At the r²SCAN+rVV10 level, ScGd₃O₆ (space group Cmc2₁) shows a bulk modulus of 146 GPa.
At the r2SCAN level, Nb3Ir on 6H-SiC(000-1) shows an interface energy of 1.63 J/m².
According to r²SCAN+U and HSE06, VCrF₆ (space group R3̄) has an electronic permittivity of 2.57, an ionic permittivity of 3.12, a refractive index of 1.60, a birefringence of 0.023, a reflectance below the gap of 0.054 and an electronic polarisability of 7.88 Å³ per formula unit.
At the r²SCAN+rVV10 level, C₅H₄CuO₄ (space group P4₁2₁2) shows a bulk modulus of 19 GPa.